DFT results

With PBEsol, we obtain for Li2BaCaBi2 (C2/m) a unit cell volume of 340.8 Å³ and a number of formula units Z of 2.
Calculations on Al3Au2Zn (P4/mmm, tetragonal) with BLYP yield a unit cell volume (Z = 1) of 110.1 Å³.
With PET-OMAD-S (machine-learned potential), we obtain for MgPbC2N4 (C2/m, monoclinic) a unit cell volume of 218.4 Å³, a number of atoms in the cell of 16 and a volume per atom of 13.65 Å³.
With r²SCAN+rVV10, we obtain for CsSiCl3 (R3m, rhombohedral) a unit cell volume (hexagonal axes) of 467.6 Å³, a number of formula units Z of 3 and a volume per atom of 31.17 Å³.
With WC, we obtain for SrCa2NP (P4/mmm, tetragonal) a unit cell volume (5 atoms) of 110.4 Å³.
With rev-vdW-DF2, we obtain for β-V2O5 a unit cell volume of 161.2 Å³ and a number of atoms in the cell of 14.
Calculations on Zn2InAsSe2 (P3m1, trigonal) with r²SCAN+rVV10 yield a unit cell volume (Z = 1) of 146.9 Å³.
Calculations on FeSi2 (Cmce, orthorhombic) with OFR2 yield a unit cell volume (48 atoms) of 587.0 Å³ and a volume per atom of 12.23 Å³.